{"compound": "rhombohedral FeCuO2", "method": "GGA-PBE", "conventional cell volume (hexagonal axes) [Å³]": 139.3, "number of formula units Z": 3}
{"compound": "Cu6AgGe", "space_group": "No. 187", "method": "MS1", "conventional cell volume [Å³]": 99.17, "number of atoms in the cell": 8, "volume per atom [Å³]": 12.40}
{"compound": "LiNi7", "space_group": "Fm-3m", "method": "HSE", "conventional cell volume (32 atoms) [Å³]": 351.3}
{"compound": "rutile VO2", "method": "GGA-PBE", "conventional cell volume (6 atoms) [Å³]": 59.78}
{"compound": "PdAg2", "space_group": "Pnma", "method": "EAM (force field)", "conventional cell volume (Z = 4) [Å³]": 198.0, "volume per atom [Å³]": 16.50}
{"compound": "InGa4P2As3", "space_group": "R3m", "method": "GGA-PBEsol", "conventional cell volume (hexagonal axes) [Å³]": 680.0, "number of atoms in the cell": 30}
{"compound": "BaCl3", "space_group": "No. 166", "method": "GGA-PBE", "conventional cell volume (hexagonal axes) [Å³]": 326.8, "number of atoms in the cell": 12, "volume per atom [Å³]": 27.23}
{"compound": "1T-NbS2", "method": "r2SCAN+D3(BJ)", "conventional cell volume (Z = 1) [Å³]": 57.90, "volume per atom [Å³]": 19.30}
{"compound": "Rh5GeSi2", "space_group": "No. 10", "method": "r²SCAN", "conventional cell volume (16 atoms) [Å³]": 216.2, "volume per atom [Å³]": 13.51}
{"compound": "Pr2TiAlO6", "space_group": "R-3", "method": "SevenNet-l3i5 (machine-learned potential)", "conventional cell volume (hexagonal axes) [Å³]": 349.1, "number of formula units Z": 3}
{"compound": "tetragonal WSi2", "method": "rev-vdW-DF2", "conventional cell volume (Z = 2) [Å³]": 81.99}
{"compound": "NaSbO2", "space_group": "No. 4", "method": "HSE", "conventional cell volume (Z = 2) [Å³]": 128.6}